Calculated properties

- Sc4PtAgAu2 [R-3m]: r²SCAN imaginary dielectric function ε2 (interband only) at 3 eV 6.8, imaginary dielectric function ε2 (interband only) at 5 eV 9.4
- Y₅PdGa₂ [No. 55]: r²SCAN imaginary dielectric function ε2 (interband only) at 0.5 eV 61, imaginary dielectric function ε2 (interband only) at 0.75 eV 42, imaginary dielectric function ε2 (interband only) at 1 eV 35, imaginary dielectric function ε2 (interband only) at 1.25 eV 27, imaginary dielectric function ε2 (interband only) at 1.5 eV 21, imaginary dielectric function ε2 (interband only) at 2 eV 15